{"compound": "tetragonal ThLa4P5", "space_group": "No. 87", "method": "r²SCAN+rVV10", "unscreened free-electron (Drude) plasma energy [eV]": 3.02, "lowest plasmon energy [eV]": 0.94, "width of the transparency window above the plasmon [eV]": 0.39, "solar absorptance at zero transmittance [%]": 66, "luminous transmittance T_lum for a 10 nm thin film [%]": 46, "width of the hyperbolic frequency range [eV]": 0.00}
{"compound": "tetragonal SnPd6La", "space_group": "No. 123", "method": "r²SCAN", "unscreened free-electron (Drude) plasma energy [eV]": 3.63, "lowest unscreened intraband plasma energy over electric-field directions [eV]": 3.52, "lowest plasmon energy [eV]": 9.70, "negative of the ratio of the real to the imaginary part of the permittivity at 633 nm": 0.08, "solar absorptance at zero transmittance [%]": 44, "luminous transmittance T_lum for a 10 nm thin film [%]": 21}
{"compound": "monoclinic IrNi2Co2", "space_group": "No. 12", "method": "r²SCAN", "unscreened free-electron (Drude) plasma energy [eV]": 5.12, "lowest unscreened intraband plasma energy over electric-field directions [eV]": 4.93, "negative of the ratio of the real to the imaginary part of the permittivity at 633 nm": 0.35, "solar absorptance at zero transmittance [%]": 30, "luminous transmittance T_lum for a 10 nm thin film [%]": 16, "width of the hyperbolic frequency range [eV]": 0.00}
{"compound": "tetragonal In4AuPd15", "space_group": "No. 123", "method": "r²SCAN", "unscreened free-electron (Drude) plasma energy [eV]": 4.25, "lowest unscreened intraband plasma energy over electric-field directions [eV]": 3.82, "negative of the ratio of the real to the imaginary part of the permittivity at 633 nm": 0.28, "solar absorptance at zero transmittance [%]": 34, "luminous transmittance T_lum for a 10 nm thin film [%]": 23, "width of the hyperbolic frequency range [eV]": 0.00}
{"compound": "CuZnSb2", "space_group": "Amm2", "method": "r²SCAN", "unscreened free-electron (Drude) plasma energy [eV]": 6.87, "lowest unscreened intraband plasma energy over electric-field directions [eV]": 2.12, "lowest plasmon energy [eV]": 14.51, "negative of the ratio of the real to the imaginary part of the permittivity at 633 nm": 0.49, "solar absorptance at zero transmittance [%]": 36}
{"compound": "monoclinic Au5Ag5Pd2", "space_group": "No. 12", "method": "r²SCAN", "unscreened free-electron (Drude) plasma energy [eV]": 6.43, "lowest unscreened intraband plasma energy over electric-field directions [eV]": 6.00, "negative of the ratio of the real to the imaginary part of the permittivity at 633 nm": 1.0, "solar absorptance at zero transmittance [%]": 27, "luminous transmittance T_lum for a 10 nm thin film [%]": 38, "width of the hyperbolic frequency range [eV]": 0.00}
{"compound": "hexagonal SnRh2Sr", "space_group": "No. 194", "method": "r²SCAN", "unscreened free-electron (Drude) plasma energy [eV]": 3.74, "lowest unscreened intraband plasma energy over electric-field directions [eV]": 2.99, "lowest plasmon energy [eV]": 11.69, "negative of the ratio of the real to the imaginary part of the permittivity at 633 nm": 0.31, "solar absorptance at zero transmittance [%]": 45, "luminous transmittance T_lum for a 10 nm thin film [%]": 40}
{"compound": "tetragonal Al5RhV", "space_group": "No. 123", "method": "r²SCAN", "unscreened free-electron (Drude) plasma energy [eV]": 4.70, "lowest unscreened intraband plasma energy over electric-field directions [eV]": 4.35, "lowest plasmon energy [eV]": 17.34, "solar absorptance at zero transmittance [%]": 46, "luminous transmittance T_lum for a 10 nm thin film [%]": 25, "width of the hyperbolic frequency range [eV]": 0.00}